Computed values

Calculations on fluorite-type LuH2 (Fm-3m) (+1.5% biaxial strain in the (001) plane) with PET-MAD-S 1.6 (machine-learned potential) yield a lowest optical phonon at the zone centre (negative if imaginary) of 1028 cm⁻¹.
With r2SCAN, of the electrons alone, we obtain for niobium dioxyfluoride (P4/mmm, tetragonal) a birefringence of 0.788 and a refractive index of 2.222.